DFT results

Crystal, Space group, Case, Method, Remark, Result
LaRhIrGa2, I-4m2, -, r2SCAN, -, reflectance at 450 nm 49 %; reflectance at 550 nm 53 %; reflectance at 633 nm 54 %; reflectance at 650 nm 54 %
YCuZnIn, #216, -, r2SCAN, -, mean Y Bader volume 15.4 Å³; mean Cu Bader volume 18.4 Å³; mean Zn Bader volume 18.6 Å³; mean In Bader volume 22.4 Å³
Zr₅Sn₄, #193, -, r2SCAN, -, N(E_F) with SOC 0.48 per eV per atom
KPd₂O₃, #166, conduction-band electrons, HSE06 + spin-orbit coupling, -, thermopower S with 1e+18 carriers/cm³ at 600 K -790 μV K⁻¹; thermopower S with 1e+19 carriers/cm³ at 600 K -592 μV K⁻¹; thermopower S with 1e+20 carriers/cm³ at 600 K -393 μV K⁻¹; thermopower S with 1e+21 carriers/cm³ at 600 K -194 μV K⁻¹
crystalline PdRu on amorphous HfSiO4, -, -, r²SCAN with HSE06 band edges, a learned potential made the glass; doubtful, p-type barrier height 3.782 eV
SrPtGe₃, #107, ε_biax = -3% in the (001) plane, rev-vdW-DF2, -, cell volume per atom 20.9 A^3/atom
W₅Mo (110) surface, #123, film 4.5 angstroms in thickness, EAM (force field), -, surface energy per unit area 2.49 J m⁻²
Gd₃In₅, #63, -, r2SCAN, -, d ln μ/d ln V of the magnetic moment μ 0.03; B 60.6 GPa